Computed values

triclinic Ag2VO2(AsO4) (P-1, triclinic), Ag vacancy, Wyckoff position 2i (0.11, 0.39, 0.21) / HSE06 (remark: further charges may be stable) / transition level above valence band (0/-1) 0.57 eV / transition level below conduction band (0/-1) 2.33 eV
monoclinic KH3Se2O8 (P21/c, monoclinic), O-site F, atomic position 4e: 0.38, 0.22, 0.88 / r2SCAN with HSE06 band edges / transition level above valence band (0/-1) 2.80 eV / transition level below conduction band (0/-1) 3.03 eV